First-principles data

## CsGaSe2 in C2/c, start: r²SCAN
GW (G₀W₀@r2SCAN) results
computed band gap: 4.3 eV

## 3C-SiC in F-43m, electrons
r2SCAN with spin–orbit coupling results
highest power factor over relaxation time (300 K): 7.8 ×10¹⁰ W/(m K² s)
highest power factor over relaxation time (600 K): 21 ×10¹⁰ W/(m K² s)
highest power factor over relaxation time (900 K): 39 ×10¹⁰ W/(m K² s)

## calcium thioaluminate in R-3m, no. 166
rVV10 results
formation energy: -1.5 eV per atom

## α-zirconium diiodide
r2SCAN with spin–orbit coupling results
remark: The undoped crystal's own electrons and holes change the coefficient by 10 μV/K or more up to 10¹⁸ per cm³ at 300 K, up to 10²⁰ at 600 K and up to 10²⁰ at 900 K, and the second set's often at heavier doping and lower temperature too. Those values, of which some even have their sign reversed, hang on the gap, and on giving electrons and holes the same relaxation time. r2SCAN usually makes a gap too narrow
undoped conductivity over relaxation time (300 K): 0.018 ×10¹⁸ per Ω m s
undoped conductivity over relaxation time (600 K): 0.69 ×10¹⁸ per Ω m s
undoped conductivity over relaxation time (900 K): 2.7 ×10¹⁸ per Ω m s

## Na7Cd5 in C2/m, no. 12
r2SCAN+rVV10 results
magnetic moment: 0.0 μB per atom

## LaCo2GeP in I4mm, no. 107
r2SCAN meta-GGA results
states at the Fermi level: 0.51 per eV per atom

## Mn5Nb(PO4)6 in P1
r2SCAN+U results
energy above hull: 39 meV/atom
density: 3.45 g/cm³

## La2InO2 in I4/mmm, no. 139
HSE06 hybrid DFT results
computed band gap: 0.1 eV

## Mn4(PO4)3 in Cc
r2SCAN+U results
elastic constant (C11): 126 GPa
elastic constant (C12): 71.1 GPa
elastic constant (C13): 63.7 GPa
elastic constant (C22): 186 GPa
elastic constant (C23): 110 GPa
elastic constant (C33): 185 GPa

## Pd6AgGe in P4/mmm, no. 123
r2SCAN meta-GGA results
mean Bader charge (Pd): -0.11 e
mean Bader charge (Ag): 0.15 e
mean Bader charge (Ge): 0.52 e

## GaTa4Te4Se4 in F-43m, no. 216
r2SCAN+rVV10 results
mean Bader basin volume (Ga): 17.3 Å³
mean Bader basin volume (Ta): 15.1 Å³
mean Bader basin volume (Te): 32.6 Å³
mean Bader basin volume (Se): 28.8 Å³

## C6H18Cl2MnN18O4 in P3, no. 143
r2SCAN+rVV10 results
formation energy: -0.1 eV per atom

## CoNi4Pt3 in C2/m, no. 12
r2SCAN with spin–orbit coupling results
spin magnetisation: 0.69 T

## Ba2YBiO6 in C2/m, no. 12
r2SCAN meta-GGA results
electron mass (along b): 0.52 m_e
electron mass (at 5° from c): 0.53 m_e
electron mass (at 5° from the normal to the bc plane): 0.55 m_e

## AgTe2Se3 in Immm, no. 71
r2SCAN+rVV10 results
electrons per atom (filled shells, Ag 4d): 9.7
band centre from the Fermi level (filled shells, Ag 4d): -4.28 eV
electrons per atom (filled shells, Te 5s): 1.9
band centre from the Fermi level (filled shells, Te 5s): -11.26 eV
electrons per atom (filled shells, Te 5p): 3.8
band centre from the Fermi level (filled shells, Te 5p): -3.16 eV

## Cu10Mn2Fe3Sn5S20 in I222, no. 23
r2SCAN meta-GGA results
electrons per atom (filled shells, Sn 5s): 1.3
band centre from the valence band top (filled shells, Sn 5s): -8.88 eV
electrons per atom (filled shells, Sn 5p): 2.0
electrons per atom (filled shells, S 3p): 4.8
band centre from the valence band top (filled shells, S 3p): -4.15 eV

## (10-10) holmium oxysulfide surface in P-3m1, no. 164, terminated by a half layer of S, with HoO beneath
r2SCAN meta-GGA results
surface energy: 1.4 J/m²

## BaAu2GeSe3S in P1, no. 1
r2SCAN+rVV10 results
electrons per atom (filled shells, Ge 4p): 2.2
electrons per atom (filled shells, Se 4p): 4.7
band centre from the valence band top (filled shells, Se 4p): -3.36 eV
electrons per atom (filled shells, S 3p): 4.8
band centre from the valence band top (filled shells, S 3p): -3.69 eV

## MgTiFe4 in F-43m
r2SCAN meta-GGA results
formation energy: 0.0 eV per atom

## Ba2(NO3)(OH)3 in P-62m, no. 189
rev-vdW-DF2 results
density: 4.07 g/cm³
energy above competing phases: -7 meV/atom

## SrMgSi2P4 in I-4, no. 82
r2SCAN meta-GGA results
strongest Raman line: 190 cm-1
strongest Raman line percent of area: 21
strongest Raman line efficiency: 670 ×10⁻⁹ per cm per sr
total Raman efficiency: 3200 ×10⁻⁹ per cm per sr
mean electronic permittivity: 8.95

## ZnIn2TeS3 in P1, no. 1, valence-band holes
HSE06 with spin–orbit coupling results
Seebeck coefficient at 900 K (doping 1e+18 per cm³): 672 μV/K
Seebeck coefficient at 900 K (doping 1e+19 per cm³): 475 μV/K
Seebeck coefficient at 900 K (doping 1e+20 per cm³): 285 μV/K
Seebeck coefficient at 900 K (doping 1e+21 per cm³): 125 μV/K

## Rb2Er2PaS6 in C2/m
r2SCAN+rVV10 results
nearest neighbours (Er–S): 2.72 Å
nearest neighbours (Pa–S): 2.74 Å
nearest neighbours (Rb–S): 3.32 Å

## AgPbScF6 in P-31c
r2SCAN meta-GGA results
distance to the next valence band: 0.00 eV